DFT results

Ta5Nb in #10 | r²SCAN | unit cell volume (6 atoms): 108.6 Å³
Zn3SSe2 in #119 | r²SCAN | volume of the unit cell (12 atoms): 259.4 Å³ | volume per atom: 21.62 Å³
LaCuS2 in #156 | PBEsol+D3(BJ) | unit cell volume (Z = 1): 83.77 Å³
CdHg2ZnTe4 in #6 | Stillinger-Weber (force field) | volume of the unit cell: 258.7 Å³ | number of formula units Z: 1 | volume per atom: 32.34 Å³
TiCoPt6 in P4/mmm | r²SCAN | cell volume (Z = 1): 118.2 Å³
PdAl4Si in #166 | GGA-PBEsol | conventional cell volume (hexagonal axes): 313.0 Å³ | number of atoms in the cell: 18
ScWO4 in Cmmm | PET-OMat-S (machine-learned potential) (remark: doubtful: it relaxed to a cell whose proportions differ from the given one's by over 8%) | conventional cell volume: 146.2 Å³ | number of atoms in the cell: 12
ZnCdAl2As2O2 in P21 | PBEsol0 | unit cell volume: 273.8 Å³ | number of atoms in the cell: 16
Ti2GaSi in #194 | GGA-PBE | cell volume V: 138.9 Å³ | number of atoms in the cell: 8
CoCr2SnO6 in R3 | HISS | unit-cell volume (hexagonal axes, Z = 3): 308.9 Å³ | volume per atom: 10.30 Å³
Ba5Ta24O63(BO3) in #1 | r²SCAN | unit-cell volume: 1289 Å³ | number of atoms in the cell: 96
Ag in #166 | MACE-MPA-0 (machine-learned potential) | conventional cell volume (hexagonal axes, 9 atoms): 162.2 Å³
TiMo in #221 | GGA-PBE | unit-cell volume: 31.70 Å³ | number of formula units Z: 1
fcc Ir in #225 | PET-MAD-S 1.6 (machine-learned potential) | unit cell volume (4 atoms): 57.18 Å³ | volume per atom: 14.30 Å³
B8PN7 in #156 | PET-OMAD-S (machine-learned potential) | unit-cell volume: 105.6 Å³ | number of formula units Z: 1
LiAg2Al in #225 | r2SCAN+D3(BJ) | volume of the conventional unit cell (16 atoms): 240.5 Å³